First-principles data

LaOI on Sb2Te3 | HSE06 with r2SCAN's spin-orbit shift | theoretical bandgap of Sb2Te3: 0.718 eV | theoretical bandgap of LaOI: 4.50 eV
GaS on InSe | HSE06 with r2SCAN's spin-orbit shift | theoretical bandgap of InSe: 2.39 eV | theoretical bandgap of GaS: 3.30 eV